| compound | symmetry | case | functional | remark | result | experiment |
|---|---|---|---|---|---|---|
| paraelectric hexagonal GaO3Y | - | - | r²SCAN | without LO-TO splitting | top zone-centre optical mode 732 cm-1 | - |
| PbGeF6 | R-3 | (11-20) surface | r²SCAN | - | surface energy 0.24 J m⁻² | - |
| Nb2Al3Pt3 | Pmmm | 1 + 1 superlattice | RPA@r2SCAN | - | formation energy per atom -0.62 eV/atom | - |
| GaIrSi6(10-11) slab | R-3, #148 | - | r²SCAN | - | surface energy 1.32 J m⁻² | - |
| Ba2BiPO2Te3 | Cm | - | PBEsol | - | CBM effective mass 0.24 m_0 | - |
| Sc3Ir2In3 | P-62m | - | the bands' velocities (r2SCAN, with PBEsol's spin-orbit correction) | - | plasma energy ħω_p calculated with r2SCAN, including any SOC shift 4.20 eV | - |
| GaNbO8Sr4 | P21/c, #14 | - | r2SCAN shifted to the HSE06 gap | - | 589 nm index of refraction with vibration direction approximately normal to (100) 1.92; b-axis refractive index at 589 nm 1.95; index of refraction at 589 nm for light polarized 4° from the c-axis 1.95 | - |
| SrAg3Al2 | P6/mmm | In substituting for Ag, 1 in 18 | PBEsol | - | substitutional energy 0.09 eV | - |
| MnP-type PdGe | Pnma | -1.2% biaxial strain in the (001) plane | WC | - | N(E) within ~0.2 eV of E_F 0.266 states/eV per atom | - |
| Cu3FeS8 | R-3, #148 | - | r²SCAN | - | small-sphere absorption in water over the 400–700 nm range 12 μm²/μm³; small-sphere absorption in water over the 700–1350 nm range 12 μm²/μm³ | - |
| CuKO9P3 | P1, #1 | - | r2SCAN+U | - | EFG V_zz (K) -2.86 ×10²¹ V/m²; (V_xx − V_yy)/V_zz at the K site 0.44; magnitude of e²qQ/h at the K site 4.16 MHz; highest K NQR frequency 2.15 MHz; EFG V_zz (Cu) 28.5 ×10²¹ V/m²; (V_xx − V_yy)/V_zz at the Cu site 0.02 | - |
| Ge4Lu3Sc | Cm, #8 | biaxially strained by +1% in the (010) plane | HSE12 | doubtful: the average over energy may be far from the value at the Fermi level itself, and can even change the other way | N(E) within ~0.2 eV of E_F 0.338 states/eV per atom | - |
| BeCu4S4Te | R3m | - | PBEsol | - | V/N 17.5 Å³/atom | - |
| Er3FeGe3 | Cmcm, #63 | - | r²SCAN | - | EFG V_zz (Fe) 4.95 ×10²¹ V/m²; (V_xx − V_yy)/V_zz at the Fe site 0.51 | - |
| Heusler DyPd2Sn | - | - | MS-B86bl | - | N(E) within ~0.2 eV of E_F 2.155 states/eV per atom; avg. Fermi velocity v_F 1.305 10⁵ m/s; spin polarization near the Fermi level -77.96 %; maximum spin magnetic moment on a single atom 4.651 μ_B | ordered moment = 6.7 μB (L2_1 (Heusler), for Dy) |
| N2Sr2Zn | I4/mmm, #139 | antisite Zn on the N sublattice, in the growth regime where the defect forms most readily | r2SCAN with HSE06 band edges | - | ΔH_f (E_F = E_VBM + E_g/2) 2.04 eV | - |
| F6LiMnV | P321, #150 | - | r2SCAN+U | - | conduction-band effective mass along c 22 m_0 | - |
| MnSb3(PO4)6 | P1 | - | r2SCAN+U | - | elastic tensor component C11 126 GPa; elastic tensor component C12 31.0 GPa; elastic tensor component C13 53.6 GPa; elastic tensor component C22 126 GPa; elastic tensor component C23 54.7 GPa; elastic tensor component C33 119 GPa | - |
| AlGeO3 | P-31m, #162 | vacant Ge site, in the growth regime where the defect forms most readily | r2SCAN with HSE06 band edges | - | formation energy in the +3 charge state with the Fermi level at the valence band maximum 6.76 eV; formation energy in the +2 charge state with the Fermi level at the valence band maximum 6.53 eV; formation energy in the +1 charge state with the Fermi level at the valence band maximum 6.43 eV; formation energy in the 0 charge state with the Fermi level at the valence band maximum 8.06 eV; formation energy in the -3 charge state with the Fermi level at the valence band maximum 14.48 eV | - |
| Cu2MgSiTe4 | Pc, #7 | - | r2SCAN+rVV10 | - | formation energy per atom -0.30 eV/atom | - |
| B2BaS4 | Cc, #9 | 600 K | r²SCAN | - | lattice thermal conductivity along the a axis within a single 100 nm grain 0.60 W/(m·K); κ_L ∥ b (within one 100 nm grain) 0.46 W/(m·K); κ_L along c in a single 100 nm grain 1.3 W/(m·K) | - |
| La3Rh2Pd2Sn4 | Immm | - | r²SCAN | - | ε_2 at 0.5 eV excluding the intraband (Drude) term 47; ε_2 at 0.75 eV excluding the intraband (Drude) term 48; ε_2 at 1 eV excluding the intraband (Drude) term 33; ε_2 at 1.25 eV excluding the intraband (Drude) term 19; ε_2 at 1.5 eV excluding the intraband (Drude) term 16; ε_2 at 2 eV excluding the intraband (Drude) term 13 | - |
| AgAlSnTe4 | I-4, #82 | - | r2SCAN+rVV10 | - | specific heat c_v at 298 K 0.219 J/g·K | - |
| NiO16P4V3 | Pm, #6 | - | r2SCAN+U shifted to the HSE06 gap | - | refractive index extrapolated to infinite wavelength 2.00; ε_∞ 4.01; real part of the complex refractive index at 589 nm 1.46; birefringence Δn at long wavelengths 0.237; birefringence value (Δn) at λ = 589 nm 1.055; direct-transition absorption onset at α = 1 × 10⁴ cm⁻¹ 1.58 eV | - |
| Ge3Pd5Y2 | Cmc21, #36 | - | r²SCAN | - | Ge 4p electron count per atom (filled states) 2.9; occupied Ge 4p band centre relative to E_F -3.39 eV | - |
| NpO6RbSr2 | P21/c, #14 | - | r²SCAN | - | formation energy relative to the convex hull 27 meV/atom; atomization energy per atom 5.44 eV/atom; mass density 5.61 g/cm^3; E_form (SOC) -2.912 eV/atom | - |
| FeMn3Pd9Ti3 | P-3m1, #164 | - | r²SCAN | - | incompressibility 162 GPa | - |
| KAgF2 | R-3m | - | PBEsol | - | wavenumber of the lowest-lying optical phonon at the Brillouin zone centre (negative if imaginary) 91.41 cm-1 | - |
| C4OTa3Zr2 | R-3m, #166 | - | linear response in PBEsol | - | λ_e-ph 0.86 | - |
| Ba3In2Mg | P4/mmm, #123 | - | r²SCAN | - | shear modulus μ 12.9 GPa; E-modulus 32.4 GPa; Poisson's ratio σ 0.25; mass density 4.63 g/cm^3; B 21.5 GPa; Ranganathan–Ostoja-Starzewski anisotropy index 1.9 | - |
| Ag2GaLa8 | C2/m, #12 | - | r²SCAN | - | colour parameter L* 85; a* (CIELAB colour) -1; CIELAB b* 3; C* value in CIELAB color space 3 | - |
| CaGe2PtRh | I-4m2, #119 | - | r²SCAN | - | EFG V_zz (Ca) -1.08 ×10²¹ V/m²; (V_xx − V_yy)/V_zz at the Ca site 0.00; magnitude of e²qQ/h at the Ca site 1.07 MHz; highest Ca NQR frequency 0.228 MHz; EFG V_zz (Rh) -2.80 ×10²¹ V/m²; (V_xx − V_yy)/V_zz at the Rh site 0.00 | - |